Computed values

Task: estimate the r²SCAN+rVV10 with dielectric-dependent hybrid r²SCAN band edges result for tetragonal InGaSb2(100) [zincblende (110)] with a cubic CdSe(110) overlayer (remark: not checked against measurements).
Answer: valence band offset Ev(CdSe) − Ev(InGaSb2) -1.64 eV and conduction band offset Ec(CdSe) − Ec(InGaSb2) 0.07 eV

Q: What does r2SCAN meta-GGA give for Mn2Pd6Cu (space group P42/mnm)?
A: The rigidity modulus is 55.6 GPa, the Young's modulus is 150 GPa, the negative ratio of transverse to axial strain is 0.34, the mass density is 10.3 g cm⁻³, the bulk modulus (K) is 161 GPa and the AU is 1.5.

Task: estimate the r2SCAN meta-GGA result for monoclinic Ag2Au2Ge (space group C2/m, no. 12).
Answer: ε2 at 0.5 eV excluding the intraband (Drude) term 94, ε2 at 0.75 eV excluding the intraband (Drude) term 61, ε2 at 1 eV excluding the intraband (Drude) term 46, ε2 at 1.25 eV excluding the intraband (Drude) term 42, ε2 at 1.5 eV excluding the intraband (Drude) term 30 and ε2 at 2 eV excluding the intraband (Drude) term 22

Task: estimate the r2SCAN meta-GGA result for monoclinic AgPd4Te (space group P21/m, no. 11).
Answer: rigidity modulus 30.5 GPa, Young's modulus 83.4 GPa, negative ratio of transverse to axial strain 0.37, mass density 10.7 g cm⁻³, bulk modulus (K) 94.8 GPa and AU 1.4

Task: estimate the r²SCAN+rVV10 result for CaBi2O4 (space group C2/m).
Answer: net magnetization 0.00 μB/atom

Q: What does r²SCAN+rVV10 give for Hf(0001)/phosphorene monolayer (remark: the sheet didn't stay whole)?
A: The work of adhesion W_adh for rigid separation is 4.885 J/m², the vertical separation dz at the interface is 1.90 Å, the work function Φ of the contact is 4.514 eV and the E_vac(with sheet) − E_vac(without sheet) is -0.060 eV.

Q: What does r2SCAN meta-GGA give for tetragonal Fe2InPt9 (space group P4/mmm, no. 123)?
A: The asymmetry parameter of the electric field gradient at Fe is 0.00, the electric field gradient (EFG) Vzz at indium nuclei is 1.87 ×10²¹ V/m², the asymmetry parameter of the electric field gradient at In is 0.00, the unsigned quadrupole coupling constant (QCC) of In is 34.8 MHz and the highest ν_NQR(In) is 5.80 MHz.

Q: What does r2SCAN meta-GGA give for tetragonal F7K3Pt (space group P4/mbm, no. 127)?
A: The effective mass of electrons is 6.30 m_e.

Q: What does r²SCAN+rVV10 give for the (110) orthorhombic Ag2SnTe3 surface (space group Cmc21, no. 36) (outermost layer AgSnTe2, subsurface Ag2Te2)?
A: The directionally averaged tensile surface stress is 0.4 N/m.

Q: What does r2SCAN meta-GGA give for Sr2CuAuP2 (space group P-6m2)?
A: The average partial charge on strontium by Bader partitioning is 1.45 e, the average partial charge on copper by Bader partitioning is -0.06 e, the average partial charge on gold by Bader partitioning is -0.65 e and the average partial charge on phosphorus by Bader partitioning is -1.09 e.

Task: estimate the r2SCAN meta-GGA result for Y3CuGeS7 (space group P63).
Answer: root mean square atomic displacement (S, ∥ c, 298 K) 0.095 Å and root mean square atomic displacement (S, ⊥ c, 298 K) 0.087 Å

Task: estimate the r²SCAN+rVV10 result for orthorhombic EuFrTe3Zn (space group Cmcm, no. 63).
Answer: mean atomic volume 37.7 Å³ per atom

Q: What does r²SCAN + SOC give for free carriers (electrons) in orthorhombic In4IrSr (space group Pmma, no. 51) (remark: The undoped crystal's own electrons and holes change the coefficient by 10 μV/K or more up to 10²¹ per cm³ at 300 K, up to 10²¹ at 600 K and up to 10²¹ at 900 K, and the second set's often at heavier doping and lower temperature too. Those values, of which some even have their sign reversed, hang on the overlap, and on giving electrons and holes the same relaxation time. HSE06 gives these bands no gap)?
A: The 900 K Seebeck coefficient when doped to 1e+18 carriers per cubic centimeter is 6 μV K⁻¹, the 900 K Seebeck coefficient when doped to 1e+19 carriers per cubic centimeter is 6 μV K⁻¹, the 900 K Seebeck coefficient when doped to 1e+20 carriers per cubic centimeter is 6 μV K⁻¹ and the 900 K Seebeck coefficient when doped to 1e+21 carriers per cubic centimeter is 8 μV K⁻¹.

Task: estimate the r²SCAN+rVV10 result for triclinic C10H6N2O4 (space group P-1, no. 2).
Answer: ΔE(VB1–VB2) 0.16 eV

Task: estimate the r2SCAN meta-GGA result for orthorhombic AlYZn (space group Pnma, no. 62).
Answer: Y 4d partial density of states at the Fermi level per eV per Y atom 0.85, Zn 3d partial density of states at the Fermi level per eV per Zn atom 0.014 and Al 3p partial density of states at the Fermi level per eV per Al atom 0.27

Q: What does r2SCAN meta-GGA give for orthorhombic BaGa6Mg2 (space group Immm, no. 71)?
A: The elastic modulus c44 is 30.9 GPa, the elastic modulus c55 is 27.6 GPa and the elastic modulus c66 is 34.3 GPa.